Computed values

Crystal, Space group, Theory, Maximum phonon energy [meV]
CaYPt2 intermetallic, No. 123, r2SCAN, 29